Computed values

Mg2HgCdSe4 (space group P3m1)
functional: PBEsol
minimum optical phonon frequency ω_min at the Γ point (imaginary modes negative): 20.88 cm⁻¹